When PbSnTe2 in P-1 (P-1 order) is calculated with rev-vdW-DF2, the E − E(Amm2 ordering) is 1.294 meV/atom.